1. YRu4Sn6 (#121): r²SCAN G 62.4 GPa, Young's modulus 162 GPa, Poisson ratio 0.29, density ρ 8.66 g/cm^3, bulk modulus under hydrostatic loading 131 GPa, universal elastic anisotropy (AU) 0.04
2. Ca8CuN2 (C2/m): r²SCAN G 14.2 GPa, Young's modulus 37.1 GPa, Poisson ratio 0.31, density ρ 2.22 g/cm^3, bulk modulus under hydrostatic loading 32.0 GPa, universal elastic anisotropy (AU) 1.9
3. NiAu2Zn2 (C2/m): r²SCAN G 28.3 GPa, Young's modulus 79.7 GPa, Poisson ratio 0.41, density ρ 13.3 g/cm^3, bulk modulus under hydrostatic loading 146 GPa, universal elastic anisotropy (AU) 3.5
4. La8Pt3Te5 (#166): r²SCAN G 17 GPa, Young's modulus 47 GPa
5. Dy2Zn(SO4)2(TeO3)2 (#2): r²SCAN G 32.1 GPa, Young's modulus 80.0 GPa, Poisson ratio 0.25, density ρ 5.45 g/cm^3, bulk modulus under hydrostatic loading 49.2 GPa, universal elastic anisotropy (AU) 1.2
6. CaMg9Ga3 (C2/m): r²SCAN G 23.1 GPa, Young's modulus 59.0 GPa, Poisson ratio 0.28, density ρ 2.76 g/cm^3, bulk modulus under hydrostatic loading 43.8 GPa, universal elastic anisotropy (AU) 0.24
7. Cu2Bi3I2 (#166): r2SCAN+rVV10 G 7 GPa, Young's modulus 19 GPa
8. CaRh2GeSi (#107): r²SCAN G 73.4 GPa, Young's modulus 183 GPa, Poisson ratio 0.25, density ρ 6.69 g/cm^3, bulk modulus under hydrostatic loading 119 GPa, universal elastic anisotropy (AU) 0.25
9. Ru2GaP (#123): r²SCAN G 89.8 GPa, Young's modulus 240 GPa, Poisson ratio 0.34, density ρ 9.76 g/cm^3, bulk modulus under hydrostatic loading 244 GPa, universal elastic anisotropy (AU) 1.1
10. SrTe2F10 (#15): r2SCAN+rVV10 G 15.7 GPa, Young's modulus 41.5 GPa, Poisson ratio 0.32, density ρ 4.94 g/cm^3, bulk modulus under hydrostatic loading 37.2 GPa, universal elastic anisotropy (AU) 1.8
11. Ba2MnO4 (#139): r²SCAN G 56 GPa, Young's modulus 144 GPa
12. NdAg2Si2 (#139): r²SCAN G 61.4 GPa, Young's modulus 154 GPa, Poisson ratio 0.25, density ρ 7.23 g/cm^3, bulk modulus under hydrostatic loading 102 GPa, universal elastic anisotropy (AU) 0.18